According to DFT (r2SCAN), A15 IrV3 has an electron velocity at the Fermi level of 4.35 10⁵ m/s.
At the DFT (r2SCAN) level, Co2MoU in P222_1 shows an electron velocity at the Fermi level of 1.26 10⁵ m/s.
According to DFT (r2SCAN), Pa3Ir in I-42m has an electron velocity at the Fermi level of 1.57 10⁵ m/s.
At the DFT (r2SCAN) level, Ni3Sn in P6_3/mmc shows an electron velocity at the Fermi level of 3.93 10⁵ m/s.